compound, space group, case, method, remark, result, experimental value
MgNiO2, No. 123, -, LAK, -, highest spin moment of any atom 1.724 μB, -
NaSH, No. 11, -, r2SCAN+rVV10, -, net magnetic moment μ 0.00 μB/atom, -
Y3NiSn7, No. 38, -, DFT (r2SCAN), -, bare conduction-electron plasma energy E_p 3.43 eV; lowest of the three principal unscreened plasma energies 2.67 eV; lowest plasmon excitation energy 13.91 eV; LSPR quality factor −ε′/ε″ (λ = 633 nm) 0.24; solar absorptance of an opaque sample 35 %; luminous transmittance of a 10 nm thick film 19 %, -
H-phase Ti2AlC, -, -, HSEsol, -, net magnetic moment μ 0.00 μB/atom, -
Sr2MnTiO6, P4/mmm, -, r2SCAN+U shifted to the HSE06 gap, -, long-wavelength index of refraction 2.36; ε_∞ 5.55; 589 nm refractive index 2.51; Δn (long-wavelength limit) 0.042; refractive-index anisotropy at 589 nm 0.090; photon energy hν at the 1 per micron onset of direct absorption 2.83 eV, -
Rb2AgTaS4, No. 70, -, HSEsol, -, formation enthalpy -1.16 eV atom⁻¹, -
Nb3CN2, No. 38, -, hybrid DFT (HSE06), -, lowest q = 0 optical phonon frequency ν_opt (minus sign if imaginary) 185.1 cm-1, -
CaPd7, No. 194, -, "a learned potential, on a structure that the potential relaxed and DFT didn't", -, "mean atomic volume of the structure optimised with a machine-learned potential and not with DFT 15.44 Å³/atom; MLIP formation energy (MLIP-relaxed structure, no DFT relaxation) -0.267 eV atom⁻¹; ΔE_MLIP vs. competing phases (MLIP-relaxed, not DFT-relaxed) 7 meV atom⁻¹", -
PaBrCl3, No. 12, -, r2SCAN+rVV10, -, DOS-weighted average of E − E_VBM over occupied Cl 3p states -3.99 eV, -
YNi3AuB, No. 191, -, DFT (r2SCAN), -, real part of the dielectric function at 633 nm -5.5; ε″(633 nm) 18, -
K2SrAl4Si4, No. 139, -, DFT (r2SCAN), -, shear modulus 22 GPa; elastic modulus 53 GPa, -
NaLuCo4O8, F-43m, -, DFT (PBEsol), -, calculated lowest direct band-gap energy E_dir 0.831 eV, -
Co8Cu, No. 139, -, DFT (r2SCAN), -, "ε″ (interband, 3 eV) 15; ε″ (interband, 5 eV) 4.4", -
HfZrTiTe6, P3m1, -, optPBE-vdW, -, formation enthalpy -0.82 eV atom⁻¹, -
Y2Cu4AlSi3, P-4m2, -, DFT (r2SCAN), -, bare conduction-electron plasma energy E_p 4.75 eV; lowest of the three principal unscreened plasma energies 4.29 eV; lowest plasmon excitation energy 15.87 eV; solar absorptance of an opaque sample 45 %; luminous transmittance of a 10 nm thick film 28 %; bandwidth of hyperbolic dispersion 0.00 eV, -
TiPd5Ag2, I4/mmm, -, DFT (r2SCAN), -, reflectivity at 450 nm 65 %; reflectivity at 550 nm 69 %; reflectivity at 633 nm 68 %; reflectivity at 650 nm 66 %, -
Mn2VO3(PO4), No. 8, -, r2SCAN+U and HSE06, -, low-frequency dielectric constant 10.9, -
Ag2GaAlSe4, No. 82, "aluminum-site vacancy (VAl), under the most favorable growth conditions for the defect", r2SCAN+rVV10 with HSE06 band edges, -, energy of formation for net charge +2 with the electron chemical potential at the VBM 1.72 eV; energy of formation for net charge +1 with the electron chemical potential at the VBM 1.76 eV; energy of formation for net charge 0 with the electron chemical potential at the VBM 2.03 eV; energy of formation for net charge -2 with the electron chemical potential at the VBM 3.58 eV, -
Mg2Al3, No. 166, -, DFT (r2SCAN), -, aluminum 3p density of states at the Fermi energy per eV per aluminum atom 0.28, -
WRe2S5Te, No. 156, -, r2SCAN+D3(BJ), -, calculated density 8.274 g/cm³; mean nearest-neighbour distance 2.430 angstrom; lattice parameter along the a axis 3.218 angstrom; c 18.89 angstrom; average first-shell bond length around the Re site 2.371 angstrom, -
TiSi17N24, Pm, (10-1) surface, DFT (r2SCAN), may be polar, γ_surf 2.04 J/m^2, -
orthoferrite SmFeO3, No. 62, -, DFT (r2SCAN), in its own antiferromagnetic order; 4f moments left out, net magnetic moment μ 0.00 μB/atom, "saturation moment per atom = 0.0082 μB (orthoferrite, in a saturating field, weak ferromagnetic moment of canted antiferromagnet)"
Ce(SO4)(OH), P21/c, -, r2SCAN+U, -, energy above the hull (EAH) 0.0 meV atom⁻¹; calculated density 4.44 g/cm³, -
La2MgNiO6, No. 148, -, r2SCAN+U, -, root-mean-square displacement of lanthanum along the c axis at 298 K 0.070 angstrom; rms thermal displacement of La atoms normal to the c axis at 298 K 0.071 angstrom; root-mean-square displacement of magnesium along the c axis at 298 K 0.065 angstrom; rms thermal displacement of Mg atoms normal to the c axis at 298 K 0.066 angstrom; root-mean-square displacement of nickel along the c axis at 298 K 0.051 angstrom; rms thermal displacement of Ni atoms normal to the c axis at 298 K 0.051 angstrom, -